First-principles data

## Ga2GeS (space group I-42d)
r2SCAN shifted to the HSE06 gap results
calculated absorption onset energy minus bandgap: 0.12 eV
photon energy at which the direct absorption coefficient reaches 10 μm⁻¹: 2.38 eV
direct absorption coefficient at 589 nm: 4.0 per μm
theoretical maximum power conversion efficiency of a 0.5 μm thick solar cell from direct absorption: 27.1 %

## SrLaMnO4 (space group Cmcm)
r2SCAN+U results
ωp: 1.45 eV
rms electron group velocity at EF: 2.75 ×10⁵ m/s
electrical resistivity times electron MFP: 83.1 ×10⁻¹⁶ Ω m²
plasma frequency along the direction where it is lowest: 0.41 eV
maximum plasma frequency: 1.76 eV
resistivity scaling figure of merit ρλ for the best axis: 57.9 ×10⁻¹⁶ Ω m²

## Fe2Ga2S5 (space group P63/mmc)
r2SCAN+rVV10 results
PDOS(EF) of iron 3d orbitals per eV per atom of Fe: 2.07
PDOS(EF) of gallium 4s orbitals per eV per atom of Ga: 0.048
PDOS(EF) of gallium 4p orbitals per eV per atom of Ga: 0.029
PDOS(EF) of sulfur 3p orbitals per eV per atom of S: 0.10

## BaMg2Sb2 (space group I4/mmm)
r2SCAN+rVV10 results
rms vibrational amplitude of barium along a single axis at T = 0 K: 0.048 Å
rms vibrational amplitude of magnesium along a single axis at T = 0 K: 0.060 Å
rms vibrational amplitude of antimony along a single axis at T = 0 K: 0.042 Å

## LaRuSb2 (space group P4/nmm)
r2SCAN+rVV10 results
absorption cross section per unit volume of a small sphere in water from 400 to 700 nm: 19 μm²/μm³
absorption cross section per unit volume of a small sphere in water from 700 to 1350 nm: 6.7 μm²/μm³

## C16H18Cl2O2Sn (space group P-1)
r2SCAN+rVV10 results
EFG Vzz (Sn): -40.5 ×10²¹ V/m²
tin electric field gradient (EFG) asymmetry parameter: 0.27

## SrCa7Mn5Ti3O24 (space group Cm)
DFT-HSE06 results
calculated band gap: 1.96 eV

## Sr3MgGe2(010) slab (space group Ibam), top layer Sr, then Ge, from the bulk band edges
DFT-r2SCAN results
surface ionization potential: 2.42 eV

## La2RuRh3Si4 (space group P-4m2)
DFT-r2SCAN results
ε2 at 0.5 eV excluding the intraband (Drude) term: 36
ε2 at 0.75 eV excluding the intraband (Drude) term: 30
ε2 at 1 eV excluding the intraband (Drude) term: 23
ε2 at 1.25 eV excluding the intraband (Drude) term: 19
ε2 at 1.5 eV excluding the intraband (Drude) term: 17
ε2 at 2 eV excluding the intraband (Drude) term: 13

## InGa5P3Sb3 (space group P3m1), -3% biaxial strain in the (11-20) plane
DFT-r2SCAN results
unit-cell edge length a: 4.058 Å
c-axis lattice parameter: 20.01 Å
volumetric mass density: 5.231 g/cc
average nearest-neighbour interatomic distance: 2.447 Å
shortest bond length from Ga to its first coordination sphere: 2.326 Å
longest center-to-vertex distance in the Ga coordination polyhedron: 2.608 Å

## NiSi2 (space group Fm-3m), +3% uniaxial strain along [110]
vdW-DF2 results
min. optical phonon freq. at Γ (imag. as negative): 234.6 1/cm

## Ta5C2N3 (space group Cm), neutral vacancy on the C sublattice (site 1 of 2), 30-atom cell
DFT-HSE06 results
mean density of states in a window of roughly ±0.4 eV centred on EF: 0.349 states/eV per atom

## Sr3Ag2Zn4 (space group C2/m)
DFT-r2SCAN results
DOS at EF: 0.66 per eV per atom

## Tl2BiNpO6 (space group Fm-3m)
r2SCAN shifted to the HSE06 gap results
static refractive index n(0): 2.56
high-frequency dielectric constant ε∞: 6.57
index of refraction at 589 nm: 2.93
photon energy at which the direct absorption coefficient reaches 1 μm⁻¹: 1.99 eV
calculated absorption onset energy minus bandgap: 0.06 eV
photon energy at which the direct absorption coefficient reaches 10 μm⁻¹: 2.10 eV

## Y2NiIr4Si3 (space group P-4m2)
DFT-r2SCAN results
ωp: 2.61 eV
rms electron group velocity at EF: 3.04 ×10⁵ m/s
electrical resistivity times electron MFP: 23.0 ×10⁻¹⁶ Ω m²
plasma frequency along the direction where it is lowest: 1.10 eV
maximum plasma frequency: 3.10 eV
resistivity scaling figure of merit ρλ for the best axis: 16.4 ×10⁻¹⁶ Ω m²

## Zr2ON2 (space group P1), n-type carriers
r2SCAN + spin-orbit coupling results
thermoelectric power at 300 K and a carrier density of 1e+18 cm⁻³: -441 μV/K
thermoelectric power at 300 K and a carrier density of 1e+19 cm⁻³: -248 μV/K
thermoelectric power at 300 K and a carrier density of 1e+20 cm⁻³: -87 μV/K
thermoelectric power at 300 K and a carrier density of 1e+21 cm⁻³: -18 μV/K

## rock-salt SnSe, Nb-for-Sn substitution, 25% Nb
DFT-r2SCAN results
unit-cell edge length a: 5.897 Å
⟨d⟩ from the doped site to its 6 NNs: 2.949 Å
ΔV_atom/V_atom: -5.758 %

## FeNi2Cu (space group P4/mmm)
DFT-r2SCAN results
real part of the relative permittivity at 633 nm: -6.4
imaginary part of the relative permittivity at 633 nm: 24

## Lu2ZrN2 (space group R-3m)
rVV10 results
min. optical phonon freq. at Γ (imag. as negative): 76.24 1/cm

## tetragonal praseodymium oxybromide (001)/rhombohedral barium titanate (11-20) heterostructure
r2SCAN+rVV10 with HSE06 band edges results
remark: 4f levels left out
VBM of the film relative to the substrate: -0.831 eV
CBM of the film relative to the substrate: 0.881 eV

## CsGdCdTe3 (space group Cmcm)
r2SCAN+rVV10 results
mean phonon frequency ⟨ω⟩ for Cs atoms: 53 1/cm
mean phonon frequency ⟨ω⟩ for Gd atoms: 90 1/cm
mean phonon frequency ⟨ω⟩ for Cd atoms: 99 1/cm
mean phonon frequency ⟨ω⟩ for Te atoms: 96 1/cm

## amorphous Si10Te90 oxide
r2SCAN+rVV10 results
remark: a learned potential made the glass; this method failed its lab check; its conductivities tend to be low
thermal conductivity at 100 K from Allen-Feldman theory: 0.312 W/(m K)
thermal conductivity at 150 K from Allen-Feldman theory: 0.397 W/(m K)
thermal conductivity at 200 K from Allen-Feldman theory: 0.455 W/(m K)
thermal conductivity at 250 K from Allen-Feldman theory: 0.497 W/(m K)
thermal conductivity at 400 K from Allen-Feldman theory: 0.567 W/(m K)
thermal conductivity at 500 K from Allen-Feldman theory: 0.589 W/(m K)

## TaBO4 (space group I4_1/amd)
DFT-r2SCAN results
bulk modulus B0: 299 GPa

## Ru3GaAl2 (space group Cmmm)
DFT-r2SCAN results
number of 3p electrons per aluminum atom in filled states: 1.9
Al 3p-band center vs. EF (occupied states): -3.78 eV

## C10H6Br2O2S3 (space group P-1)
DFT-HSE06 results
calculated minimum direct band gap: 3.49 eV
bandgap calculated with spin–orbit coupling (SOC): 3.47 eV

## LiCuTe (space group F-43m), (111) surface
DFT-r2SCAN results
remark: may be polar
surface energy γ: 0.63 J m-2

## Pd2AuHg (space group Fm-3m), (211) surface
DFT-r2SCAN results
surface energy γ: 1.16 J m-2

## Zr5Ru4Ag (space group P4/mmm)
DFT-r2SCAN results
number of 4d electrons per zirconium atom in filled states: 2.9
Zr 4d-band center vs. EF (occupied states): -2.70 eV
number of 4d electrons per ruthenium atom in filled states: 7.4
Ru 4d-band center vs. EF (occupied states): -2.77 eV
number of 4d electrons per silver atom in filled states: 9.7
Ag 4d-band center vs. EF (occupied states): -5.43 eV

## LaSe2F (space group Pm)
r2SCAN+rVV10 results
density of states effective mass for electrons: 0.41 m0
Nc at 300 K: 6.5e+18 cm⁻³
energy separation between the two lowest conduction bands: 1.39 eV
mh: 0.71 m0
density of states effective mass of holes: 0.82 m0
effective valence band density of states (300 K): 1.9e+19 cm⁻³

## Ca2CuZn3Ge4 (space group P-4m2)
DFT-r2SCAN results
ΔEf: -0.37 eV atom⁻¹

## MnFe3Rh12 (space group P4/mmm)
DFT-r2SCAN results
11 component of the elastic stiffness tensor in Voigt notation: 328 GPa
12 component of the elastic stiffness tensor in Voigt notation: 190 GPa
13 component of the elastic stiffness tensor in Voigt notation: 189 GPa
33 component of the elastic stiffness tensor in Voigt notation: 331 GPa
44 component of the elastic stiffness tensor in Voigt notation: 160 GPa
66 component of the elastic stiffness tensor in Voigt notation: 165 GPa

## GaAl7N8 (space group Cm), hole-type charge carriers
r2SCAN + spin-orbit coupling results
(PF/τ)_max (300 K, abs(S) ≥ 100 μV/K): 7.0 ×10¹⁰ W/(m K² s)